With r²SCAN+U, we obtain for CuMo2O6 [P-1] a cell volume V of 257.0 Å³, a number of formula units Z of 2 and a volume per atom of 14.28 Å³.

Calculations on inverse Heusler Fe2CoGa with r2SCAN yield a cell volume V of 187.7 Å³ and a number of atoms in the cell of 16.

Calculations on γ2′-AuCd with r2SCAN yield a cell volume V of 75.30 Å³, a number of atoms in the cell of 4 and a volume per atom of 18.83 Å³.

Calculations on TiAuAl [P63/mmc] with EAM (force field) (remark: doubtful: it relaxed to a cell whose proportions differ from the given one's by over 8%) yield a cell volume V of 107.2 Å³, a number of formula units Z of 2 and a volume per atom of 17.86 Å³.

With PBEsol, we obtain for W3MoSi8 [C2/m] a cell volume V of 320.6 Å³ and a number of atoms in the cell of 24.

With r²SCAN+D4, we obtain for PtAu2Se4 [No. 10] a cell volume V (7 atoms) of 174.4 Å³.

Calculations on Ba2CaTe3 [No. 70] with r²SCAN+rVV10 yield a cell volume V (Z = 16) of 3771 Å³.

Calculations on Sc4CN3 [No. 221] with PBE yield a cell volume V (8 atoms) of 94.39 Å³ and a volume per atom of 11.80 Å³.

Calculations on Cs2SnP2 [No. 72] with HSE06 yield a cell volume V of 755.4 Å³, a number of atoms in the cell of 20 and a volume per atom of 37.77 Å³.

Calculations on Na2Ba6PN [No. 164] with r2SCAN yield a cell volume V (10 atoms) of 491.1 Å³.

Calculations on FePtNi2 [No. 51] with PBEsol yield a cell volume V of 95.69 Å³ and a number of atoms in the cell of 8.

With r2SCAN, we obtain for LiLaCuAl [No. 216] a cell volume V (16 atoms) of 311.2 Å³.

Calculations on K2PdBi2 [No. 63] with PBE yield a cell volume V of 683.6 Å³ and a number of formula units Z of 4.

With SCAN, we obtain for CaPbC2O6 [No. 148] a cell volume V (hexagonal axes) of 401.0 Å³ and a number of atoms in the cell of 30.

With PBEsol, we obtain for ZrMoN2 [No. 156] a cell volume V (Z = 1) of 52.94 Å³ and a volume per atom of 13.24 Å³.

With HSEsol, we obtain for LiCuTiBr6 [No. 1] a cell volume V of 225.8 Å³, a number of atoms in the cell of 9 and a volume per atom of 25.09 Å³.